First-principles data

We ran r2SCAN+rVV10 on RbLiThS3 (Cmcm) and found that its Rb 4p PDOS per atom integrated over occupied states is 6.0, its barycentre of the filled part of the Rb 4p band referenced to the valence band edge E_v is -9.54 eV, its Th 6d PDOS per atom integrated over occupied states is 2.3, its Th 5f PDOS per atom integrated over occupied states is 0.7, its barycentre of the filled part of the Th 5f band referenced to the valence band edge E_v is -0.70 eV and its S 3p PDOS per atom integrated over occupied states is 4.9.

We ran DFT-r2SCAN on apatite-type Ba5Os3O15Cl and found that its shear modulus of elasticity is 24.2 GPa, its Young's modulus (Y) is 63.4 GPa, its Poisson coefficient is 0.31, its ρ is 6.24 g/cm^3, its bulk modulus is 55.7 GPa and its A_U is 0.06. As measured, it has a density of 6.29 g/cm³ (apatite).

When K2BiPaO6 (Fm-3m) is calculated with DFT-r2SCAN, the E_hull is 0.0 meV per atom, the cohesion energy is 5.10 eV/atom, the ρ is 6.59 g/cm^3 and the E_form (SOC) is -2.320 eV/atom.

We ran DFT-HSE06 on holes trapped by the film itself in amorphous Hf2Si2N2O5 (⟨…⟩ over sites) (remark: this method failed its lab check in oxides; a learned potential made the glass) and found that its (+1/+2) CTL above the VBM is 0.74 eV, its (+1/+2) CTL below the CBM is 3.64 eV, its (0/+1) CTL above the VBM is 0.72 eV, its donor ionization energy (0/+1) is 3.67 eV, its (0/+2) CTL above the VBM is 0.73 eV and its (0/+2) CTL below the CBM is 3.65 eV.